{"compound": "rhombohedral Y8Ge3Se3S", "space_group": "R-3m", "method": "r²SCAN+rVV10", "zz component of the Ge electric-field-gradient tensor in its principal axis system [×10²¹ V/m²]": 1.87, "EFG asymmetry parameter η at the Ge site": 0.68, "magnitude of CQ(Ge) [MHz]": 8.87, "highest zero-field quadrupole resonance frequency of the Ge nuclei [MHz]": 1.42, "zz component of the Se electric-field-gradient tensor in its principal axis system [×10²¹ V/m²]": -3.59, "EFG asymmetry parameter η at the Se site": 0.42}
{"compound": "monoclinic Ba2SiTe2Se2", "space_group": "P2_1/m", "system": "T/K = 600", "method": "r²SCAN+rVV10", "cubic-to-harmonic force ratio in percent at classical thermal displacements": 27, "percent 4-phonon contribution to τ⁻¹ of heat-carrying phonons": 16, "percentage contribution of tunneling to thermal conductivity": 22}
{"compound": "orthorhombic MgMn3Se4", "space_group": "Pmn2_1", "system": "T/K = 300", "method": "r²SCAN+rVV10", "median heat-carrier MFP [nm]": 120, "median group velocity of heat-carrying phonons [km s⁻¹]": 1.8, "median lifetime of heat-carrying phonons [ps]": 60}
{"compound": "orthorhombic Li6CaPb2Bi", "space_group": "Immm", "method": "DFT (r2SCAN)", "crystallographic density Dx [g/cm3]": 4.87, "cohesive energy (E_coh) [eV atom⁻¹]": 2.33, "density of states at the Fermi level [per eV per atom]": 0.628}